Calculated properties

In experiments on NbB2 (P6/mmm) at ambient pressure, the Debye temperature is 701 K. At the DFT (PBEsol) level, hexagonal NbB2 (under an applied pressure of 4 GPa) shows a ΘD (elastic) of 901.0 K.
At the r2SCAN meta-GGA level, tetragonal Th2PtGe2 (thorium platinum germanide) (P-4m2) shows a calculated density of 10.43 g cm⁻³, an atomisation energy per atom of 6.02 eV per atom and a DOS at the Fermi level of 0.314 per eV per atom.